Simulation summary

MgAlC [R-3m] was studied in r²SCAN+rVV10, where its energy above the convex hull equals 84 meV per atom, its cohesive energy of the solid equals 4.50 eV atom⁻¹, its N(EF) equals 0.07 per eV per atom, its unrenormalized Sommerfeld coefficient γ0 equals 0.51 mJ/(mol K²) and its calculated density equals 2.57 g/cm³.

Within r2SCAN, PaCoAl [No. 189] is found to have an energy above the convex hull of 0.0 meV per atom, a cohesive energy of the solid of 5.35 eV atom⁻¹, a N(EF) of 0.57 per eV per atom, an unrenormalized Sommerfeld coefficient γ0 of 4.02 mJ/(mol K²), a calculated density of 10.26 g/cm³ and a formation energy with SOC of -0.490 eV atom⁻¹.

Within r2SCAN, Fe5Co3 [No. 229] is found to have an energy above the convex hull of 0.0 meV per atom, a cohesive energy of the solid of 4.87 eV atom⁻¹, a N(EF) of 0.24 per eV per atom, an unrenormalized Sommerfeld coefficient γ0 of 4.56 mJ/(mol K²) and a calculated density of 8.30 g/cm³.

Within r2SCAN, Ca2Pt4Zn3In [No. 115] is found to have an energy above the convex hull of 52 meV per atom, a cohesive energy of the solid of 4.13 eV atom⁻¹, a N(EF) of 0.33 per eV per atom, an unrenormalized Sommerfeld coefficient γ0 of 7.7 mJ/(mol K²), a calculated density of 10.13 g/cm³ and a formation energy with SOC of -0.731 eV atom⁻¹.

Within r2SCAN, Pd6Ag5Ga [No. 71] is found to have an energy above the convex hull of 6 meV per atom, a cohesive energy of the solid of 3.70 eV atom⁻¹, a N(EF) of 0.24 per eV per atom, an unrenormalized Sommerfeld coefficient γ0 of 6.7 mJ/(mol K²) and a calculated density of 10.92 g/cm³.

Nb12VSn3 [Pmmm] was studied in r2SCAN, where its energy above the convex hull equals 0.0 meV per atom, its cohesive energy of the solid equals 5.91 eV atom⁻¹, its N(EF) equals 0.98 per eV per atom, its unrenormalized Sommerfeld coefficient γ0 equals 37.0 mJ/(mol K²), its calculated density equals 8.64 g/cm³ and its formation energy with SOC equals -0.184 eV atom⁻¹.

Within r2SCAN, Rh5IrPd2 [I4/mmm] is found to have an energy above the convex hull of 44 meV per atom, a cohesive energy of the solid of 5.28 eV atom⁻¹, a N(EF) of 1.28 per eV per atom, an unrenormalized Sommerfeld coefficient γ0 of 24.16 mJ/(mol K²), a calculated density of 13.55 g/cm³ and a formation energy with SOC of 0.027 eV atom⁻¹.

Within r2SCAN, Au8In2Sn [No. 71] is found to have an energy above the convex hull of 36 meV per atom, a cohesive energy of the solid of 3.32 eV atom⁻¹, a N(EF) of 0.28 per eV per atom, an unrenormalized Sommerfeld coefficient γ0 of 7.4 mJ/(mol K²), a calculated density of 14.85 g/cm³ and a formation energy with SOC of -0.093 eV atom⁻¹.